* SrMgSn2Al intermetallic [I-4m2, no. 119]: DFT (r2SCAN) cell volume 271.2 Å³, number of formula units Z 2
* Cs2SiP2 [Ibam, no. 72]: hybrid DFT (HSE06) unit cell volume (20 atoms) 672.4 Å³
* barium gallium germanide (BaGa2Ge2) [P-3m1, no. 164]: DFT (LDA) cell volume (5 atoms) 119.0 Å³
* Tl2At3 [I41/amd, no. 141]: DFT (r2SCAN) volume of the unit cell (20 atoms) 850.8 Å³
* phenacite-type trigermanium tetranitride: DFT-PBEsol cell volume (Z = 2) 173.0 Å³, volume per atom 12.36 Å³
* arsenious sulfide [P-1, no. 2]: PBE+D3(BJ) unit cell volume (Z = 4) 471.8 Å³
* C20H18 [C2, no. 5]: DFT (LDA) unit cell volume (Z = 2) 617.1 Å³, volume per atom 8.120 Å³
* TiWRuAl2 [I4mm]: DFT-PBEsol cell volume V 146.0 Å³, number of formula units Z 2, volume per atom 14.60 Å³
* Li4Ba4TiB30 [P4/m]: DFT (r2SCAN) volume of the unit cell 395.5 Å³, number of atoms in the cell 39
* Rb4PdS [I41/amd]: r2SCAN+rVV10 volume of the conventional unit cell (24 atoms) 961.7 Å³
* Nb4Si2CN [P-3m1, no. 164]: DFT (r2SCAN) volume of the unit cell (Z = 1) 110.5 Å³, volume per atom 13.82 Å³
* Ag4MgBeSi2Se8 [P-4, no. 81]: DFT (r2SCAN) unit cell volume (Z = 1) 379.4 Å³